First-principles data

Helium diffusing interstitially in Al1 As1 (q = 0) was studied in DFT (r2SCAN), where its 3D migration barrier equals 0.74 eV.
Oxygen vacancy hopping in rhombohedral LaAlO₃ (q = +2) was studied in hybrid DFT (HSE06) (remark: not checked against measurements), where its hopping barrier ΔEm for the second-shortest site-to-site jump (2.70 Å) equals 0.64 eV.